{"formula": "Co2AsTe2", "sg": "P63/mmc", "case": "sheet, 3 layers", "xc": "PBEsol+DMFT", "γ [mJ/(mol K²)]": 7.345}
{"formula": "Sc4Si2N", "sg": "I4/mmm", "xc": "r2SCAN", "E_hull [meV/atom]": 94, "E_coh per atom [eV atom⁻¹]": 5.43, "DOS at the Fermi level [per eV per atom]": 0.73, "unrenormalized Sommerfeld coefficient γ0 [mJ/(mol K²)]": 12.04, "mass per unit volume [g/cm^3]": 3.29}
{"formula": "Cu6Sn5 with Ag on 4 of 12 Cu sites", "xc": "r2SCAN", "volume change vs. the unreacted elements [%]": -3.19, "formation energy (E_form) [eV/atom]": -0.00126, "E_hull (compound itself excluded from the hull) [eV/atom]": 0.039}
{"formula": "intermetallic Ir2Cu2Ni", "sg": "R-3m", "case": "using the Ir2Cu2Pd cell parameters", "xc": "PBEsol+DMFT", "γ [mJ/(mol K²)]": 15.715}
{"formula": "Ag5Au5Ga2", "sg": "C2/m", "xc": "r2SCAN", "E_hull [meV/atom]": 44, "E_coh per atom [eV atom⁻¹]": 3.17, "DOS at the Fermi level [per eV per atom]": 0.27, "unrenormalized Sommerfeld coefficient γ0 [mJ/(mol K²)]": 7.6, "mass per unit volume [g/cm^3]": 13.25, "energy of formation including the spin-orbit interaction [eV atom⁻¹]": -0.078}
{"formula": "intermetallic LaMg2Al9", "sg": "R-3m", "xc": "r2SCAN", "E_hull [meV/atom]": 22, "E_coh per atom [eV atom⁻¹]": 3.45, "DOS at the Fermi level [per eV per atom]": 0.46, "unrenormalized Sommerfeld coefficient γ0 [mJ/(mol K²)]": 13.1, "mass per unit volume [g/cm^3]": 3.11}
{"formula": "intermetallic K2LiInBi2", "sg": "Ibam", "xc": "r2SCAN+rVV10", "lattice vibrational entropy at 50 K [J/(mol K)]": 52.8, "lattice vibrational entropy at 100 K [J/(mol K)]": 120.6, "lattice vibrational entropy at 200 K [J/(mol K)]": 210.6, "lattice vibrational entropy at 298 K [J/(mol K)]": 267.0, "lattice vibrational entropy at 600 K [J/(mol K)]": 370.2, "lattice vibrational entropy at 1000 K [J/(mol K)]": 445.8}
{"formula": "PtSeCl", "sg": "P42/mmc", "xc": "r2SCAN", "E_hull [meV/atom]": 0.0, "E_coh per atom [eV atom⁻¹]": 3.71, "DOS at the Fermi level [per eV per atom]": 0.20, "unrenormalized Sommerfeld coefficient γ0 [mJ/(mol K²)]": 1.38, "mass per unit volume [g/cm^3]": 7.29, "energy of formation including the spin-orbit interaction [eV atom⁻¹]": -0.526}